DFT results

crystal & symmetry & system & method & result \\
\hline
CdSiSb2 & I-42d & (110) surface & r²SCAN+rVV10 & E$_{surf}$ 0.6 J/m^2 \\
Al$_{10}$MgO$_{16}$ & R3m & - & r²SCAN & specific heat (300 K) 0.794 kJ/(kg K) \\
ordered Ir$_2$Ge$_{0.5}$Si$_{0.5}$ & P4mm & - & HSE06 & volume 15 Å3/atom \\
Zn$_2$CuCaSe$_4$ & I$\bar{4}$2m & [110] axis strained uniaxially by +2.4% & PBEsol & total energy per atom referenced to zero strain 0.822 meV atom⁻¹; σ$_{uniaxial}$ (tensile > 0) 0.432 GPa \\